Ga5O7(OH) (P63mc, #186), hole carriers | r2SCAN+SOC | Seebeck coefficient at 900 K and a carrier concentration of 1e+18 cm⁻³ 849 uV/K | Seebeck coefficient at 900 K and a carrier concentration of 1e+19 cm⁻³ 651 uV/K | Seebeck coefficient at 900 K and a carrier concentration of 1e+20 cm⁻³ 453 uV/K | Seebeck coefficient at 900 K and a carrier concentration of 1e+21 cm⁻³ 256 uV/K
Ba3SrTi4O12 (I4mm, #107), conduction electrons | r2SCAN+SOC | Seebeck coefficient at 900 K and a carrier concentration of 1e+18 cm⁻³ -676 uV/K | Seebeck coefficient at 900 K and a carrier concentration of 1e+19 cm⁻³ -478 uV/K | Seebeck coefficient at 900 K and a carrier concentration of 1e+20 cm⁻³ -282 uV/K | Seebeck coefficient at 900 K and a carrier concentration of 1e+21 cm⁻³ -111 uV/K
SmAlGe (I41md, #109), conduction electrons | r2SCAN+SOC (remark: The undoped crystal's own electrons and holes change the coefficient by 10 μV/K or more up to 10²⁰ per cm³ at 300 K, up to 10²⁰ at 600 K and up to 10²¹ at 900 K, and the second set's often at heavier doping and lower temperature too. Those values, of which some even have their sign reversed, hang on the overlap, and on giving electrons and holes the same relaxation time. r2SCAN can close a real gap. In the DFT code and without spin-orbit coupling, HSE06 gives these bands no gap) | Seebeck coefficient at 900 K and a carrier concentration of 1e+18 cm⁻³ 3 uV/K | Seebeck coefficient at 900 K and a carrier concentration of 1e+19 cm⁻³ 0 uV/K | Seebeck coefficient at 900 K and a carrier concentration of 1e+20 cm⁻³ -25 uV/K | Seebeck coefficient at 900 K and a carrier concentration of 1e+21 cm⁻³ -105 uV/K
Ca6ZrS8 (Fm-3m, #225), hole carriers | HSE06+SOC | Seebeck coefficient at 900 K and a carrier concentration of 1e+18 cm⁻³ 740 uV/K | Seebeck coefficient at 900 K and a carrier concentration of 1e+19 cm⁻³ 542 uV/K | Seebeck coefficient at 900 K and a carrier concentration of 1e+20 cm⁻³ 346 uV/K | Seebeck coefficient at 900 K and a carrier concentration of 1e+21 cm⁻³ 163 uV/K
NaInSe2 (R-3m), holes | r2SCAN+SOC | Seebeck coefficient at 900 K and a carrier concentration of 1e+18 cm⁻³ 798 uV/K | Seebeck coefficient at 900 K and a carrier concentration of 1e+19 cm⁻³ 604 uV/K | Seebeck coefficient at 900 K and a carrier concentration of 1e+20 cm⁻³ 407 uV/K | Seebeck coefficient at 900 K and a carrier concentration of 1e+21 cm⁻³ 214 uV/K
MgZnSeS (P3m1, #156), hole carriers | HSE06+SOC | Seebeck coefficient at 900 K and a carrier concentration of 1e+18 cm⁻³ 654 uV/K | Seebeck coefficient at 900 K and a carrier concentration of 1e+19 cm⁻³ 456 uV/K | Seebeck coefficient at 900 K and a carrier concentration of 1e+20 cm⁻³ 267 uV/K | Seebeck coefficient at 900 K and a carrier concentration of 1e+21 cm⁻³ 120 uV/K
BaTiV2O8 (P-3m1, #164), conduction electrons | HSE06+SOC | Seebeck coefficient at 900 K and a carrier concentration of 1e+18 cm⁻³ -741 uV/K | Seebeck coefficient at 900 K and a carrier concentration of 1e+19 cm⁻³ -543 uV/K | Seebeck coefficient at 900 K and a carrier concentration of 1e+20 cm⁻³ -346 uV/K | Seebeck coefficient at 900 K and a carrier concentration of 1e+21 cm⁻³ -159 uV/K
SrCd2Sb2 (P-3m1, #164), hole carriers | HSE06+SOC | Seebeck coefficient at 900 K and a carrier concentration of 1e+18 cm⁻³ -52 uV/K | Seebeck coefficient at 900 K and a carrier concentration of 1e+19 cm⁻³ 268 uV/K | Seebeck coefficient at 900 K and a carrier concentration of 1e+20 cm⁻³ 168 uV/K
Bi2Te3 (Fmm2, #42), conduction electrons | HSE06+SOC | Seebeck coefficient at 900 K and a carrier concentration of 1e+18 cm⁻³ -59 uV/K | Seebeck coefficient at 900 K and a carrier concentration of 1e+19 cm⁻³ -81 uV/K | Seebeck coefficient at 900 K and a carrier concentration of 1e+20 cm⁻³ -108 uV/K
BiScO3 (Pnma, #62), hole carriers | r2SCAN+SOC | Seebeck coefficient at 900 K and a carrier concentration of 1e+18 cm⁻³ 809 uV/K | Seebeck coefficient at 900 K and a carrier concentration of 1e+19 cm⁻³ 611 uV/K | Seebeck coefficient at 900 K and a carrier concentration of 1e+20 cm⁻³ 412 uV/K | Seebeck coefficient at 900 K and a carrier concentration of 1e+21 cm⁻³ 215 uV/K
Ag3Cu3P2S8 (P1), holes | r2SCAN+SOC | Seebeck coefficient at 900 K and a carrier concentration of 1e+18 cm⁻³ 707 uV/K | Seebeck coefficient at 900 K and a carrier concentration of 1e+19 cm⁻³ 510 uV/K | Seebeck coefficient at 900 K and a carrier concentration of 1e+20 cm⁻³ 318 uV/K | Seebeck coefficient at 900 K and a carrier concentration of 1e+21 cm⁻³ 158 uV/K
Bi2Cu2O2SeS (P4mm, #99), hole carriers | r2SCAN+SOC (remark: The undoped crystal's own electrons and holes change the coefficient by 10 μV/K or more up to 10¹⁸ per cm³ at 300 K, up to 10¹⁹ at 600 K and up to 10²⁰ at 900 K, and the second set's often at heavier doping and lower temperature too. Those values, of which some even have their sign reversed, hang on the gap, and on giving electrons and holes the same relaxation time. r2SCAN usually makes a gap too narrow. HSE06 gives these bands a gap of 0.82 eV) | Seebeck coefficient at 900 K and a carrier concentration of 1e+18 cm⁻³ -139 uV/K | Seebeck coefficient at 900 K and a carrier concentration of 1e+19 cm⁻³ -100 uV/K | Seebeck coefficient at 900 K and a carrier concentration of 1e+20 cm⁻³ 239 uV/K | Seebeck coefficient at 900 K and a carrier concentration of 1e+21 cm⁻³ 204 uV/K
GdFeO3-type BiRhO3, conduction electrons | HSE06+SOC | Seebeck coefficient at 900 K and a carrier concentration of 1e+18 cm⁻³ -760 uV/K | Seebeck coefficient at 900 K and a carrier concentration of 1e+19 cm⁻³ -563 uV/K | Seebeck coefficient at 900 K and a carrier concentration of 1e+20 cm⁻³ -366 uV/K | Seebeck coefficient at 900 K and a carrier concentration of 1e+21 cm⁻³ -186 uV/K
TiS3 (Cmcm, #63), conduction electrons | HSE06+SOC | Seebeck coefficient at 900 K and a carrier concentration of 1e+18 cm⁻³ -575 uV/K | Seebeck coefficient at 900 K and a carrier concentration of 1e+19 cm⁻³ -456 uV/K | Seebeck coefficient at 900 K and a carrier concentration of 1e+20 cm⁻³ -263 uV/K | Seebeck coefficient at 900 K and a carrier concentration of 1e+21 cm⁻³ -108 uV/K
wurtz-stannite Li2CdGeO4, conduction electrons | r2SCAN+SOC | Seebeck coefficient at 900 K and a carrier concentration of 1e+18 cm⁻³ -510 uV/K | Seebeck coefficient at 900 K and a carrier concentration of 1e+19 cm⁻³ -314 uV/K | Seebeck coefficient at 900 K and a carrier concentration of 1e+20 cm⁻³ -137 uV/K
RbZn(HSeO3)2Br (P2/c, #13), hole carriers | HSE06+SOC | Seebeck coefficient at 900 K and a carrier concentration of 1e+18 cm⁻³ 750 uV/K | Seebeck coefficient at 900 K and a carrier concentration of 1e+19 cm⁻³ 551 uV/K | Seebeck coefficient at 900 K and a carrier concentration of 1e+20 cm⁻³ 352 uV/K | Seebeck coefficient at 900 K and a carrier concentration of 1e+21 cm⁻³ 150 uV/K
TmAgSi (P-62m, #189), conduction electrons | r2SCAN+SOC (remark: The undoped crystal's own electrons and holes change the coefficient by 10 μV/K or more up to 10²⁰ per cm³ at 300 K, up to 10²¹ at 600 K and up to 10²¹ at 900 K, and the second set's often at heavier doping and lower temperature too. Those values hang on the overlap, and on giving electrons and holes the same relaxation time. r2SCAN can close a real gap. In the DFT code and without spin-orbit coupling, HSE06 gives these bands no gap) | Seebeck coefficient at 900 K and a carrier concentration of 1e+18 cm⁻³ -7 uV/K | Seebeck coefficient at 900 K and a carrier concentration of 1e+19 cm⁻³ -7 uV/K | Seebeck coefficient at 900 K and a carrier concentration of 1e+20 cm⁻³ -12 uV/K | Seebeck coefficient at 900 K and a carrier concentration of 1e+21 cm⁻³ -34 uV/K
AgInSe2 (R3m, #160), hole carriers | r2SCAN+SOC (remark: The undoped crystal's own electrons and holes change the coefficient by 10 μV/K or more up to 10²⁰ per cm³ at 300 K, up to 10²¹ at 600 K and up to 10²¹ at 900 K, and the second set's often at heavier doping and lower temperature too. Those values, of which some even have their sign reversed, hang on the overlap, and on giving electrons and holes the same relaxation time. r2SCAN can close a real gap. HSE06 gives these bands no gap) | Seebeck coefficient at 900 K and a carrier concentration of 1e+18 cm⁻³ -17 uV/K | Seebeck coefficient at 900 K and a carrier concentration of 1e+19 cm⁻³ -16 uV/K | Seebeck coefficient at 900 K and a carrier concentration of 1e+20 cm⁻³ -7 uV/K | Seebeck coefficient at 900 K and a carrier concentration of 1e+21 cm⁻³ 62 uV/K
Sr3SiO5 (P4/ncc, #130), conduction electrons | r2SCAN+SOC | Seebeck coefficient at 900 K and a carrier concentration of 1e+18 cm⁻³ -540 uV/K | Seebeck coefficient at 900 K and a carrier concentration of 1e+19 cm⁻³ -344 uV/K | Seebeck coefficient at 900 K and a carrier concentration of 1e+20 cm⁻³ -171 uV/K | Seebeck coefficient at 900 K and a carrier concentration of 1e+21 cm⁻³ -94 uV/K
Bi3ScSe6 (P21/m, #11), conduction electrons | r2SCAN+SOC (remark: The undoped crystal's own electrons and holes change the coefficient by 10 μV/K or more up to 10¹⁹ per cm³ at 600 K and up to 10¹⁹ at 900 K, and the second set's often at heavier doping and lower temperature too. Those values hang on the gap, and on giving electrons and holes the same relaxation time. r2SCAN usually makes a gap too narrow. HSE06 gives these bands a gap of 0.56 eV) | Seebeck coefficient at 900 K and a carrier concentration of 1e+18 cm⁻³ -113 uV/K | Seebeck coefficient at 900 K and a carrier concentration of 1e+19 cm⁻³ -181 uV/K | Seebeck coefficient at 900 K and a carrier concentration of 1e+20 cm⁻³ -198 uV/K | Seebeck coefficient at 900 K and a carrier concentration of 1e+21 cm⁻³ -28 uV/K
Sr2(CN2)Cl2 (C2/m), electrons | r2SCAN+SOC | Seebeck coefficient at 900 K and a carrier concentration of 1e+18 cm⁻³ -586 uV/K | Seebeck coefficient at 900 K and a carrier concentration of 1e+19 cm⁻³ -390 uV/K | Seebeck coefficient at 900 K and a carrier concentration of 1e+20 cm⁻³ -217 uV/K | Seebeck coefficient at 900 K and a carrier concentration of 1e+21 cm⁻³ -126 uV/K
CdSe2O5 (C2/c, #15), conduction electrons | r2SCAN+SOC | Seebeck coefficient at 900 K and a carrier concentration of 1e+18 cm⁻³ -713 uV/K | Seebeck coefficient at 900 K and a carrier concentration of 1e+19 cm⁻³ -515 uV/K | Seebeck coefficient at 900 K and a carrier concentration of 1e+20 cm⁻³ -319 uV/K | Seebeck coefficient at 900 K and a carrier concentration of 1e+21 cm⁻³ -135 uV/K
YZnPO (R-3m, #166), hole carriers | r2SCAN+SOC | Seebeck coefficient at 900 K and a carrier concentration of 1e+18 cm⁻³ 642 uV/K | Seebeck coefficient at 900 K and a carrier concentration of 1e+19 cm⁻³ 444 uV/K | Seebeck coefficient at 900 K and a carrier concentration of 1e+20 cm⁻³ 247 uV/K | Seebeck coefficient at 900 K and a carrier concentration of 1e+21 cm⁻³ 68 uV/K
Pb3Ti2O7 (I4/mmm, #139), hole carriers | r2SCAN+SOC | Seebeck coefficient at 900 K and a carrier concentration of 1e+18 cm⁻³ 658 uV/K | Seebeck coefficient at 900 K and a carrier concentration of 1e+19 cm⁻³ 460 uV/K | Seebeck coefficient at 900 K and a carrier concentration of 1e+20 cm⁻³ 265 uV/K | Seebeck coefficient at 900 K and a carrier concentration of 1e+21 cm⁻³ 108 uV/K
S (P3221, #154), conduction electrons | r2SCAN+SOC | Seebeck coefficient at 900 K and a carrier concentration of 1e+18 cm⁻³ -712 uV/K | Seebeck coefficient at 900 K and a carrier concentration of 1e+19 cm⁻³ -514 uV/K | Seebeck coefficient at 900 K and a carrier concentration of 1e+20 cm⁻³ -317 uV/K | Seebeck coefficient at 900 K and a carrier concentration of 1e+21 cm⁻³ -134 uV/K
SbAsS3 (Pnma, #62), conduction electrons | HSE06+SOC | Seebeck coefficient at 900 K and a carrier concentration of 1e+18 cm⁻³ -682 uV/K | Seebeck coefficient at 900 K and a carrier concentration of 1e+19 cm⁻³ -484 uV/K | Seebeck coefficient at 900 K and a carrier concentration of 1e+20 cm⁻³ -292 uV/K | Seebeck coefficient at 900 K and a carrier concentration of 1e+21 cm⁻³ -125 uV/K
AgPtF5 (C2/c, #15), conduction electrons | r2SCAN+SOC (remark: The undoped crystal's own electrons and holes change the coefficient by 10 μV/K or more up to 10¹⁹ per cm³ at 600 K and up to 10²⁰ at 900 K, and the second set's often at heavier doping and lower temperature too. Those values hang on the gap, and on giving electrons and holes the same relaxation time. r2SCAN usually makes a gap too narrow. HSE06 gives these bands a gap of 1.82 eV) | Seebeck coefficient at 900 K and a carrier concentration of 1e+18 cm⁻³ -331 uV/K | Seebeck coefficient at 900 K and a carrier concentration of 1e+19 cm⁻³ -335 uV/K | Seebeck coefficient at 900 K and a carrier concentration of 1e+20 cm⁻³ -343 uV/K | Seebeck coefficient at 900 K and a carrier concentration of 1e+21 cm⁻³ -203 uV/K
Ca2Bi2Se5 (P-3m1), holes | r2SCAN+SOC (remark: The undoped crystal's own electrons and holes change the coefficient by 10 μV/K or more up to 10¹⁸ per cm³ at 600 K and up to 10¹⁹ at 900 K, and the second set's often at heavier doping and lower temperature too. Those values, of which some even have their sign reversed, hang on the gap, and on giving electrons and holes the same relaxation time. r2SCAN usually makes a gap too narrow. HSE06 gives these bands a gap of 0.72 eV) | Seebeck coefficient at 900 K and a carrier concentration of 1e+19 cm⁻³ 308 uV/K | Seebeck coefficient at 900 K and a carrier concentration of 1e+20 cm⁻³ 175 uV/K | Seebeck coefficient at 900 K and a carrier concentration of 1e+21 cm⁻³ 87 uV/K
MgGeO3 ilmenite, conduction electrons | HSE06+SOC | Seebeck coefficient at 900 K and a carrier concentration of 1e+18 cm⁻³ -503 uV/K | Seebeck coefficient at 900 K and a carrier concentration of 1e+19 cm⁻³ -307 uV/K | Seebeck coefficient at 900 K and a carrier concentration of 1e+20 cm⁻³ -132 uV/K
stannite Cu2ZnSiSe4, conduction electrons | r2SCAN+SOC (remark: The undoped crystal's own electrons and holes change the coefficient by 10 μV/K or more up to 10¹⁸ per cm³ at 900 K, and the second set's often at heavier doping and lower temperature too. Those values hang on the gap, and on giving electrons and holes the same relaxation time. r2SCAN usually makes a gap too narrow. HSE06 gives these bands a gap of 1.50 eV) | Seebeck coefficient at 900 K and a carrier concentration of 1e+18 cm⁻³ -382 uV/K | Seebeck coefficient at 900 K and a carrier concentration of 1e+19 cm⁻³ -230 uV/K | Seebeck coefficient at 900 K and a carrier concentration of 1e+20 cm⁻³ -133 uV/K
Ca(AsF6)2 (P-4m2, #115), hole carriers | r2SCAN+SOC (remark: The holes are so heavy that they may hop rather than move in bands, which the calculation assumes) | Seebeck coefficient at 900 K and a carrier concentration of 1e+18 cm⁻³ 884 uV/K | Seebeck coefficient at 900 K and a carrier concentration of 1e+19 cm⁻³ 686 uV/K | Seebeck coefficient at 900 K and a carrier concentration of 1e+20 cm⁻³ 488 uV/K | Seebeck coefficient at 900 K and a carrier concentration of 1e+21 cm⁻³ 290 uV/K
SrWN3 (P1, #1), hole carriers | HSE06+SOC | Seebeck coefficient at 900 K and a carrier concentration of 1e+18 cm⁻³ 774 uV/K | Seebeck coefficient at 900 K and a carrier concentration of 1e+19 cm⁻³ 576 uV/K | Seebeck coefficient at 900 K and a carrier concentration of 1e+20 cm⁻³ 378 uV/K | Seebeck coefficient at 900 K and a carrier concentration of 1e+21 cm⁻³ 179 uV/K